Simulation summary

Formula  Symmetry  Functional  Result
RuBi4Br2  I4/m  DFT-PBE  cell volume V 1019 Å³; number of formula units Z 4; volume per atom 36.39 Å³
KO4Se  P-1  DFT-r2SCAN  cell volume V (Z = 2) 205.4 Å³
AlAsNSb  P3m1  DFT-PBEsol  cell volume V 81.45 Å³; number of formula units Z 1
bcc iron  -  DFT (LDA)  cell volume V (2 atoms) 20.94 Å³
KHO  P21/c  MACE-MPA-0+D3(BJ) (machine-learned potential)  cell volume V 163.9 Å³; number of formula units Z 4
CsF3Li2  I4/mmm  r²SCAN+D3(BJ)-ATM  cell volume V (Z = 2) 159.0 Å³
tantalum monoboride (TaB)  Fm-3m  DFT-PBE  cell volume V (8 atoms) 97.40 Å³
Ta2Mo  Cmcm  MACE-MPA-0 (machine-learned potential)  cell volume V 207.0 Å³; number of atoms in the cell 12
Fe5Hf6Ni  Immm  DFT-r2SCAN  cell volume V 367.7 Å³; number of atoms in the cell 24
molybdenum (Mo)  -  optB88-vdW  cell volume V (2 atoms) 31.67 Å³; volume per atom 15.83 Å³
AgCu  Pmmn  EAM (force field)  cell volume V (Z = 2) 59.72 Å³; volume per atom 14.93 Å³
InN2Sc  C2/m  DFT-PBE  cell volume V 197.0 Å³; number of formula units Z 4; volume per atom 12.31 Å³
S4SnZr  P2/m  PET-OMat-S+D3(BJ) (machine-learned potential)  cell volume V 133.8 Å³; number of atoms in the cell 6
C2CuF6O6S2  P-1  rev-vdW-DF2  cell volume V 214.1 Å³; number of formula units Z 1
Ga2Sb2Te5  P-3m1  r²SCAN+rVV10  cell volume V 288.5 Å³; number of formula units Z 1
ScSiV  P4/nmm  DFT-r2SCAN  cell volume V 99.42 Å³; number of formula units Z 2; volume per atom 16.57 Å³
ordered Mo0.5W0.5  P4/mmm  DFT-PBE  cell volume V (2 atoms) 32.44 Å³; volume per atom 16.22 Å³
MoNaO6Re2  P-1  DFT-r2SCAN  cell volume V 469.2 Å³; number of atoms in the cell 40; volume per atom 11.73 Å³
β-potassium hexafluoroaluminate  -  DFT-HSE06  cell volume V 1554 Å³; number of atoms in the cell 100
Cu3Pt2  C2/m  DFT-r2SCAN  cell volume V (Z = 2) 131.7 Å³
Li5SiSb4  P4/m  DFT-r2SCAN  cell volume V (10 atoms) 201.1 Å³; volume per atom 20.11 Å³
O6PbSnTi2  Fm-3m  DFT-HSE06  cell volume V (40 atoms) 479.7 Å³
CNZr2  P4/mmm  PET-MAD-S 1.6 (machine-learned potential)  cell volume V (4 atoms) 50.42 Å³
CuOSc2  R3m  DFT-r2SCAN  cell volume V (hexagonal axes, Z = 3) 174.7 Å³; volume per atom 14.56 Å³
SrPb4Te2Se3  Cm  DFT-r2SCAN  cell volume V 643.5 Å³; number of formula units Z 2
Al3BN6Y2  P3m1  MACE-MPA-0 (machine-learned potential)  cell volume V (12 atoms) 149.2 Å³; volume per atom 12.43 Å³
B4MgSi  Immm  MACE-MPA-0 (machine-learned potential)  cell volume V (Z = 2) 108.0 Å³; volume per atom 9.001 Å³
WMoTe4  Pmn21  r²SCAN+D3(BJ)  cell volume V 311.4 Å³; number of formula units Z 2
MoNbS2Se2  P3m1  PBE+D3(BJ)  cell volume V (Z = 1) 115.1 Å³
Na5TaO5  C2/c  DFT-r2SCAN  cell volume V 610.7 Å³; number of formula units Z 4
ZnGaSnSb3  Imm2  DFT-HSE06  cell volume V (Z = 2) 370.4 Å³
NTeU  P4/nmm  DFT-r2SCAN  cell volume V (Z = 2) 131.3 Å³